DFT results

Formula	Symmetry	Functional	Result
Cu2AgSn	Fm-3m	r2SCAN	shortest Cu–Ag bond length 2.73 angstrom; shortest Cu–Sn bond length 2.73 angstrom
niobium boride NbB4	C2/m	HSE06	DOS within ~0.4 eV of E_F 0.239 states/eV per atom; highest zone-center phonon frequency of the computed cell 829.1 cm⁻¹
C8H2O3Cl2	C2/c	r²SCAN+rVV10 shifted to the HSE06 gap	RI at 589 nm (28° from the c axis) 1.53; index of refraction at 29° to the a-axis for a wavelength of 589 nm 2.11; refractive index at 589 nm for light polarized along b 2.22
CuFeV2O7	C2	r²SCAN+U	hole effective mass at 24° from the c* axis 13 m0; hole effective mass along b 14 m0